First-principles data

Crystal & Symmetry & Theory & Longitudinal sound velocity v_l (polycrystalline average) [km/s] & Transverse elastic wave velocity v_t of the polycrystalline material [km/s] & θ_D from the elastic constants C_ij [K] \\
\hline
CdAl₄As₄S & R3m & r²SCAN, from the elastic constants & 5.59 & 3.12 & 359 \\
In₆Se₇ & P2₁/m & r²SCAN+rVV10, from the elastic constants & 3.39 & 1.87 & 209 \\